DFT results

Q: What does r2SCAN+rVV10 give for tungsten sulfide selenide (0001) (P-6m2) (Se-terminated, with W beneath, from the bulk band edges)?
A: The surface electron affinity χ is 4.30 eV.

Task: estimate the r2SCAN+rVV10 result for Sn2TeSe3 (20-1) (Pm) (Se-terminated, with Sn and Se beneath, from the bulk band edges).
Answer: surface electron affinity χ 5.56 eV